Calculated properties

Crystal, Symmetry, Functional, Remark, Result
Sn3GeSi2N8, Pm, DFT-PBE, -, unit cell volume (14 atoms) 196.2 Å³
Sr₂ZrSnO₆, P4/mbm, DFT-PBE, -, cell volume (20 atoms) 279.7 Å³
Nb₃Mo₂WB₆, C2, DFT-PBEsol, -, unit cell volume (24 atoms) 256.1 Å³; volume per atom 10.67 Å³
Bi5HfO7(NO3)4F, P1, optB86b-vdW, -, cell volume 381.3 Å³; number of atoms in the cell 30
Zr₅VSb₂, I4/mcm, DFT (r2SCAN), -, volume of the conventional unit cell (32 atoms) 696.0 Å³
TiIr₂, Fd-3m, OFR2, -, cell volume 375.6 Å³; number of atoms in the cell 24
As2CuO4, P4/ncc, DFT (r2SCAN), not the ground state, cell volume (Z = 4) 370.8 Å³; volume per atom 13.24 Å³
pyrite-type CdSe₂, -, DFT (LDA), -, volume of the conventional unit cell (Z = 4) 282.8 Å³
CaMnAs, P4/nmm, rVV10, -, conventional cell volume (6 atoms) 115.8 Å³
NaCu₃ZrSe₂S₂, Cmm2, DFT-PBEsol, -, volume of the unit cell 383.4 Å³; number of atoms in the cell 18; volume per atom 21.30 Å³
GaAl₂P₂As, Imm2, PET-OMAD-S (machine-learned potential), -, unit cell volume (Z = 2) 253.7 Å³; volume per atom 21.14 Å³
VWCuPt, Pmmm, DFT-PBEsol, -, volume of the conventional unit cell (4 atoms) 54.51 Å³; volume per atom 13.63 Å³